Calculations on C9H12O8Zn (P-1) with r²SCAN+rVV10 yield a V_zz at the Zn nucleus of -3.11 ×10²¹ V/m², a (V_xx − V_yy)/V_zz at the Zn site of 0.39, a magnitude of e²qQ/h at the Zn site of 9.17 MHz and a Zn NQR frequency ν_NQR (highest line) of 2.67 MHz.
With r2SCAN meta-GGA, we obtain for BaPdPtAl₅ (Imm2, No. 44) a V_zz at the Ba nucleus of 11.7 ×10²¹ V/m², a (V_xx − V_yy)/V_zz at the Ba site of 0.39, a magnitude of e²qQ/h at the Ba site of 67.0 MHz, a Ba NQR frequency ν_NQR (highest line) of 34.3 MHz and a V_zz at the Pd nucleus of 1.03 ×10²¹ V/m².
Calculations on ScTa4Ru5 (P4/mmm) with r2SCAN meta-GGA yield a V_zz at the Sc nucleus of -0.31 ×10²¹ V/m², a (V_xx − V_yy)/V_zz at the Sc site of 0.00, a magnitude of e²qQ/h at the Sc site of 1.66 MHz and a Sc NQR frequency ν_NQR (highest line) of 0.356 MHz.
Calculations on KNaMoO2F4 (P4/nmm) with r2SCAN meta-GGA yield a V_zz at the F nucleus of -8.65 ×10²¹ V/m² and a (V_xx − V_yy)/V_zz at the F site of 0.80.
With r²SCAN+rVV10, we obtain for Cs₃Ag₂I₇ (I4/mmm, No. 139) a V_zz at the Ag nucleus of -0.81 ×10²¹ V/m² and a (V_xx − V_yy)/V_zz at the Ag site of 0.00.
With r²SCAN+rVV10, we obtain for TlHg2Br5 (Cmcm) a V_zz at the Tl nucleus of -11.2 ×10²¹ V/m² and a (V_xx − V_yy)/V_zz at the Tl site of 0.63.
Calculations on Rb2SiSeS2 (C2/m) with r²SCAN+rVV10 yield a V_zz at the Si nucleus of -3.39 ×10²¹ V/m², a (V_xx − V_yy)/V_zz at the Si site of 0.74, a V_zz at the Se nucleus of 30.2 ×10²¹ V/m² and a (V_xx − V_yy)/V_zz at the Se site of 0.10.
Calculations on Sr₂RhZn (Amm2, No. 38) with r2SCAN meta-GGA yield a V_zz at the Rh nucleus of 2.72 ×10²¹ V/m², a (V_xx − V_yy)/V_zz at the Rh site of 0.45, a V_zz at the Zn nucleus of -6.47 ×10²¹ V/m², a (V_xx − V_yy)/V_zz at the Zn site of 0.61, a magnitude of e²qQ/h at the Zn site of 19.1 MHz and a Zn NQR frequency ν_NQR (highest line) of 5.39 MHz.
With r2SCAN meta-GGA, we obtain for CaPtAl₄ (Pmma, No. 51) a V_zz at the Ca nucleus of -2.35 ×10²¹ V/m², a (V_xx − V_yy)/V_zz at the Ca site of 0.94, a magnitude of e²qQ/h at the Ca site of 2.32 MHz and a Ca NQR frequency ν_NQR (highest line) of 0.449 MHz.
Calculations on YScPtGa (Amm2, No. 38) with r2SCAN meta-GGA yield a V_zz at the Ga nucleus of 6.90 ×10²¹ V/m², a (V_xx − V_yy)/V_zz at the Ga site of 0.14, a magnitude of e²qQ/h at the Ga site of 28.5 MHz and a Ga NQR frequency ν_NQR (highest line) of 14.3 MHz.
Calculations on HfIrCu₄ (F4̄3m, No. 216) with r2SCAN meta-GGA yield a V_zz at the Hf nucleus of 0.00 ×10²¹ V/m², a V_zz at the Ir nucleus of 0.00 ×10²¹ V/m², a V_zz at the Cu nucleus of 0.24 ×10²¹ V/m², a (V_xx − V_yy)/V_zz at the Cu site of 0.00, a magnitude of e²qQ/h at the Cu site of 1.28 MHz and a Cu NQR frequency ν_NQR (highest line) of 0.640 MHz.
Calculations on TiNb₆Rh (Cmmm, No. 65) with r2SCAN meta-GGA yield a V_zz at the Ti nucleus of 3.71 ×10²¹ V/m², a (V_xx − V_yy)/V_zz at the Ti site of 0.33, a magnitude of e²qQ/h at the Ti site of 22.2 MHz, a Ti NQR frequency ν_NQR (highest line) of 4.70 MHz, a V_zz at the Rh nucleus of 0.73 ×10²¹ V/m² and a (V_xx − V_yy)/V_zz at the Rh site of 0.82.
Calculations on Hf₅GaSn₃ (P6₃/mcm, No. 193) with r2SCAN meta-GGA yield a V_zz at the Ga nucleus of 5.49 ×10²¹ V/m², a (V_xx − V_yy)/V_zz at the Ga site of 0.00, a magnitude of e²qQ/h at the Ga site of 22.7 MHz, a Ga NQR frequency ν_NQR (highest line) of 11.4 MHz, a V_zz at the Sn nucleus of -7.61 ×10²¹ V/m² and a (V_xx − V_yy)/V_zz at the Sn site of 0.83.
Calculations on BaRhPdSb₂ (P4/nmm, No. 129) with r2SCAN meta-GGA yield a V_zz at the Pd nucleus of -1.45 ×10²¹ V/m², a (V_xx − V_yy)/V_zz at the Pd site of 0.00, a magnitude of e²qQ/h at the Pd site of 23.2 MHz and a Pd NQR frequency ν_NQR (highest line) of 6.95 MHz.
With r2SCAN meta-GGA, we obtain for Hf5Si3N (P63/mcm) a V_zz at the Si nucleus of 3.72 ×10²¹ V/m², a (V_xx − V_yy)/V_zz at the Si site of 0.72, a V_zz at the N nucleus of -1.52 ×10²¹ V/m², a (V_xx − V_yy)/V_zz at the N site of 0.00, a magnitude of e²qQ/h at the N site of 0.753 MHz and a N NQR frequency ν_NQR (highest line) of 0.565 MHz.
Calculations on Ca₄SiN₄ (P1̄, No. 2) with r2SCAN meta-GGA yield a V_zz at the Si nucleus of -1.10 ×10²¹ V/m² and a (V_xx − V_yy)/V_zz at the Si site of 0.95.
Calculations on MgVRhIr (P4mm) with r2SCAN meta-GGA yield a V_zz at the Mg nucleus of -0.21 ×10²¹ V/m², a (V_xx − V_yy)/V_zz at the Mg site of 0.00, a magnitude of e²qQ/h at the Mg site of 1.02 MHz, a Mg NQR frequency ν_NQR (highest line) of 0.306 MHz, a V_zz at the V nucleus of 0.68 ×10²¹ V/m² and a (V_xx − V_yy)/V_zz at the V site of 0.00.
Calculations on LaAgSnSe₃ (Cmcm, No. 63) with r²SCAN+rVV10 yield a V_zz at the Ag nucleus of 3.56 ×10²¹ V/m², a (V_xx − V_yy)/V_zz at the Ag site of 0.49, a V_zz at the La nucleus of 2.94 ×10²¹ V/m², a (V_xx − V_yy)/V_zz at the La site of 0.45, a magnitude of e²qQ/h at the La site of 14.6 MHz and a La NQR frequency ν_NQR (highest line) of 3.07 MHz.
With r2SCAN meta-GGA, we obtain for La₃CoSn₇ (Amm2, No. 38) a V_zz at the Co nucleus of 1.60 ×10²¹ V/m², a (V_xx − V_yy)/V_zz at the Co site of 0.68, a magnitude of e²qQ/h at the Co site of 16.2 MHz and a Co NQR frequency ν_NQR (highest line) of 3.31 MHz.
Calculations on HfMn₆Sn₆ (P6/mmm, No. 191) with r2SCAN meta-GGA yield a V_zz at the Hf nucleus of 1.96 ×10²¹ V/m², a (V_xx − V_yy)/V_zz at the Hf site of 0.00, a magnitude of e²qQ/h at the Hf site of 160 MHz, a Hf NQR frequency ν_NQR (highest line) of 34.3 MHz, a V_zz at the Mn nucleus of -3.72 ×10²¹ V/m² and a (V_xx − V_yy)/V_zz at the Mn site of 0.36.
Calculations on V6Ge2P (P-62m) with r2SCAN meta-GGA yield a V_zz at the Ge nucleus of 10.1 ×10²¹ V/m², a (V_xx − V_yy)/V_zz at the Ge site of 0.00, a magnitude of e²qQ/h at the Ge site of 47.8 MHz, a Ge NQR frequency ν_NQR (highest line) of 7.97 MHz, a V_zz at the P nucleus of -1.63 ×10²¹ V/m² and a (V_xx − V_yy)/V_zz at the P site of 0.00.
Calculations on LaYFe10 (Pmmm) with r2SCAN meta-GGA yield a V_zz at the La nucleus of 14.7 ×10²¹ V/m², a (V_xx − V_yy)/V_zz at the La site of 0.01, a magnitude of e²qQ/h at the La site of 73.0 MHz, a La NQR frequency ν_NQR (highest line) of 15.6 MHz, a V_zz at the Y nucleus of 7.33 ×10²¹ V/m² and a (V_xx − V_yy)/V_zz at the Y site of 0.11.
With r²SCAN+rVV10, we obtain for C32H26CrN6S8 (P-1) a V_zz at the Cr nucleus of 3.08 ×10²¹ V/m², a (V_xx − V_yy)/V_zz at the Cr site of 0.28, a magnitude of e²qQ/h at the Cr site of 11.2 MHz and a Cr NQR frequency ν_NQR (highest line) of 5.66 MHz.
Calculations on Ba2Mg3Ga (R-3m) with r2SCAN meta-GGA yield a V_zz at the Ba nucleus of -2.30 ×10²¹ V/m², a (V_xx − V_yy)/V_zz at the Ba site of 0.00, a magnitude of e²qQ/h at the Ba site of 13.1 MHz, a Ba NQR frequency ν_NQR (highest line) of 6.56 MHz, a V_zz at the Mg nucleus of -0.36 ×10²¹ V/m² and a (V_xx − V_yy)/V_zz at the Mg site of 0.33.